Calculated properties

Ni₂Sr₂GeSi [P4mm] by r2SCAN meta-GGA → unit cell volume 143.8 Å³, number of formula units Z 1
SrFeN2 [Cmce] by PET-MAD-S 1.6 (machine-learned potential) → volume of the unit cell 436.6 Å³, number of formula units Z 8
BaPtAuBiSb [P21/m] by r2SCAN meta-GGA → unit cell volume (Z = 2) 264.5 Å³
Ba₄SbTe₂I [I4/mmm] by SevenNet-l3i5 (machine-learned potential) → cell volume V 718.5 Å³, number of atoms in the cell 16
RhNiF₆ [R3̄] by DFT (PBEsol) → unit-cell volume (hexagonal axes, 24 atoms) 281.0 Å³
SnAu₂Sb [Pmc2₁] by PET-OMat-S (machine-learned potential) → unit-cell volume (8 atoms) 184.4 Å³
Pt₂ZrHf₂ [P4/mbm] by r2SCAN meta-GGA → volume of the unit cell (Z = 2) 195.3 Å³
HfZrN2 [Pmmn] by r2SCAN meta-GGA → unit cell volume 94.72 Å³, number of atoms in the cell 8, volume per atom 11.84 Å³
AlTbLi₂ [Fm3̄m] by DFT (PBEsol) → volume of the unit cell (16 atoms) 295.5 Å³
NiCu₃Ti₁₂ [I4/mmm] by r2SCAN meta-GGA → cell volume 497.8 Å³, number of formula units Z 2
Bi₂Mg₂Ca [P3̄m1] by r2SCAN meta-GGA → unit cell volume 150.7 Å³, number of atoms in the cell 5
rock salt NaF [Fm3̄m] by DFT (PBEsol) → unit cell volume 100.3 Å³, number of atoms in the cell 8
InTlCs₂Br₆ [P2₁/c] by r²SCAN+rVV10 → volume of the conventional unit cell 755.0 Å³, number of atoms in the cell 20
LiHfZrN3 [C2/m] by r2SCAN meta-GGA → cell volume V 279.6 Å³, number of formula units Z 4, volume per atom 11.65 Å³
Ag₃Au [C2/m] by MACE-MPA-0 (machine-learned potential) → unit cell volume 287.6 Å³, number of formula units Z 4
AlCu₃As₂ [C2/m] by r²SCAN+rVV10 → unit cell volume (96 atoms) 1627 Å³
marcasite-type MnSb2 [Pnnm] by r²SCAN+rVV10 → volume of the conventional unit cell (6 atoms) 142.0 Å³
Al₁₃ZnNaTe₂₀ [P1] by r2SCAN meta-GGA → cell volume (35 atoms) 1143 Å³, volume per atom 32.65 Å³
Sc₆Zn₂O [Fm3̄m] by r2SCAN meta-GGA → volume of the unit cell (Z = 4) 670.3 Å³
antiperovskite Rb3AuO [Pm-3m] by r2SCAN meta-GGA → volume of the unit cell 169.7 Å³, number of atoms in the cell 5
Ru₆Sr₄O₁₈Cl [I23] by r2SCAN meta-GGA → cell volume (Z = 2) 795.2 Å³
AlS [R3̄m] by rev-vdW-DF2 → conventional cell volume (hexagonal axes, Z = 6) 262.3 Å³
Al₂Ir₃Mo [P4/mmm] by MACE-MPA-0 (machine-learned potential) → unit cell volume 84.43 Å³, number of formula units Z 1
D88 Ti₅Si₃ by r²SCAN+D4 → cell volume (16 atoms) 243.5 Å³, volume per atom 15.22 Å³